Simulation summary

DFT (r2SCAN) predicts that ScRhPdZn (space group No. 216) has a ρ$_{calc}$ of 8.76 g cm⁻³.